DFT results

With a learned potential, harmonic, at constant volume, on a structure that the potential relaxed and DFT didn't, we obtain for Re3SnAs3P3 in Fmm2, #42 (element: Sn) a harmonic heat capacity at 298 K by a learned potential of 223 J/(mol K). Calculations on BaSrAu2Sb2 in P-6m2, #187 with PET-MAD, harmonic, at constant volume, on a structure that the potential relaxed and DFT didn't yield a harmonic heat capacity at 298 K by a learned potential of 147.0 J/(mol K).